Computed values

| Compound | Symmetry | Method | Lowest optical phonon at the zone centre (negative if imaginary) [cm⁻¹] |
|---|---|---|---|
| ordered In0.4Al0.6As | I-4m2 | PET-MAD-S 1.6 (machine-learned potential) | 49.67 |
| Sr2SeI2 | P-3m1 | optB88-vdW | 46.81 |